DFT results

1. MgZnGa2Al2Te2Se6 (space group P2, No. 3): r²SCAN+rVV10 volume of the unit cell 364.3 Å³, number of formula units Z 1
2. SrIrO4 (space group C2/c): r2SCAN volume of the conventional unit cell (24 atoms) 361.2 Å³
3. Fe3S4 (space group C2/m): r2SCAN conventional cell volume 196.5 Å³, number of atoms in the cell 14
4. BiCrO3 (space group Cmcm, No. 63): r²SCAN+U unit cell volume (Z = 4) 237.8 Å³, volume per atom 11.89 Å³
5. Sc2PdPtSb2 (space group Pm, No. 6): r2SCAN unit cell volume 511.4 Å³, number of atoms in the cell 24
6. MnFePd3Ni3 (space group P-4m2, No. 115): PET-OMat-S (machine-learned potential) volume of the unit cell (Z = 1) 104.8 Å³, volume per atom 13.11 Å³
7. LaScGe (space group I4/mmm, No. 139): r2SCAN unit cell volume (12 atoms) 312.8 Å³, volume per atom 26.07 Å³
8. TiO2 (space group P4_2/nmc, No. 137): r2SCAN unit cell volume (6 atoms) 59.02 Å³
9. Pb3SnTe4 (space group Cmmm): LDA unit cell volume 507.2 Å³, number of formula units Z 2, volume per atom 31.70 Å³
10. ZrTi3Ge2 (space group I4mm): r2SCAN unit-cell volume 208.4 Å³, number of atoms in the cell 12
11. Zn2Si2P3Sb (space group C2): optPBE-vdW cell volume V (16 atoms) 345.7 Å³
12. CaSbSe2F (space group P4/nmm, No. 129): LDA unit-cell volume (10 atoms) 217.0 Å³
13. Sr2CuAuO4 (space group P4/mmm, No. 123): MACE-MPA-0 (machine-learned potential) cell volume V (Z = 1) 125.6 Å³
14. Mn5FeCo4 (space group P4/mmm, No. 123): r2SCAN unit-cell volume 118.7 Å³, number of atoms in the cell 10
15. Cs3KRb2Au3Cl3 (space group Cm, No. 8): PET-MAD-S 1.6 (machine-learned potential) conventional cell volume (Z = 2) 974.0 Å³
16. CoCu3 (space group Cmmm, No. 65): PBEsol conventional cell volume 89.12 Å³, number of formula units Z 2, volume per atom 11.14 Å³